r²SCAN+rVV10 shifted to the HSE06 gap run on potassium bismuth copper chloride (KBiCu₂Cl₆) (space group R-3, no. 148) finished: n_⊥c (λ = 589 nm) = 2.06, refractive index n_c at 589 nm = 1.86
HSE06 run on magnesium mercury sulfide (MgHg₂S₃) (space group Cmc2₁, no. 36) finished: calculated minimum direct band gap = 1.75 eV, calculated fundamental gap including spin–orbit effects = 1.74 eV, calculated smallest direct gap including spin–orbit coupling (SOC) = 1.74 eV
r2SCAN run on strontium hafnium oxide (Sr₄HfO₆) (space group R-3c, no. 167) finished: highest lattice vibrational frequency = 631 1/cm, DOS-weighted average phonon frequency ω_av = 260 1/cm, equivalent Debye temperature for the first phonon frequency moment = 498 K, largest gap in the vibrational density of states (VDOS) = 58 1/cm, zero-point energy = 48.3 meV per atom, isochoric specific heat capacity (298 K) = 0.376 J g⁻¹ K⁻¹
r2SCAN run on Y2NiIr (space group Fm-3m) finished: formation energy = -0.63 eV atom⁻¹
r2SCAN run on Cs2CaCu3F12 (space group R-3m) finished: magnetic polarization J = 0.063 T, spin polarization P at the Fermi energy = 52 %
r2SCAN run on Ba₂AuIn intermetallic (space group P2₁/m, no. 11) finished: dip position in the reflection spectrum = 420 nm, R_min at the reflectivity dip = 31 %
r²SCAN+rVV10 run on tin selenide (SnSe) (space group Fmm2, no. 42) finished: Sn 5s partial density of states at the Fermi level per eV per Sn atom = 0.020, Sn 5p partial density of states at the Fermi level per eV per Sn atom = 0.040, Se 4p partial density of states at the Fermi level per eV per Se atom = 0.024
the study of doping limits (r²SCAN+rVV10, against HSE06's band edges) run on BiSb₃S₆ (space group P2₁/m, no. 11) finished: E_pin(p-type) − E_VBM = 0.37 eV, n-type Fermi-level limit below E_C = 0.43 eV
r²SCAN with spin–orbit coupling run on Hf2SeS3 (space group P-3m1), electrons (remark: The undoped crystal's own electrons and holes change the coefficient by 10 μV/K or more up to 10¹⁸ per cm³ at 900 K, and the second set's often at heavier doping and lower temperature too. Those values hang on the gap, and on giving electrons and holes the same relaxation time. r2SCAN usually makes a gap too narrow. HSE06 gives these bands a gap of 1.44 eV) finished: peak τ-scaled power factor σS²/τ at room temperature under the constraint abs(S) ≥ 100 μV K⁻¹ = 3.7 ×10¹⁰ W/(m K² s)
r²SCAN0 run on cesium cadmium telluride (Cs₂Cd₃Te₄) (space group Ibam, no. 72) finished: formation energy = -0.98 eV atom⁻¹
r²SCAN+rVV10 run on palladium platinum telluride (Pd₃PtTe₈) (space group C2/m, no. 12) finished: total DOS at the Fermi energy calculated with SOC = 0.49 per eV per atom
r²SCAN+rVV10 run on Fm-3m Al(100) on Pnma TaVO5(100) finished: closest atomic contact across the interface = 1.83 angstrom, interfacial dipole = -1.63 eV